* Ca4IrIn (space group P-1): r²SCAN hull distance 0.0 meV/atom, E_coh 3.41 eV per atom, electronic DOS g(EF) 0.41 per eV per atom, γ_bare 5.82 mJ/(mol K²), theoretical density 4.36 g/cm^3, formation energy with SOC -0.428 eV per atom
* Hf2FeCoRh2Al2 (space group P-4m2): r²SCAN hull distance 31 meV/atom, E_coh 5.77 eV per atom, electronic DOS g(EF) 0.16 per eV per atom, γ_bare 3.04 mJ/(mol K²), theoretical density 10.47 g/cm^3, formation energy with SOC -0.751 eV per atom